DFT results

Al31.2W5.5O63.3 glass
functional: r²SCAN+rVV10
remark: a learned potential made the glass
Cahill-Pohl minimum thermal conductivity at 300 K: 1.2 W/(m K)
Cahill-Pohl minimum thermal conductivity at high temperature: 1.4 W/(m K)
longitudinal speed of sound: 6.26 km/s
transverse speed of sound: 3.48 km/s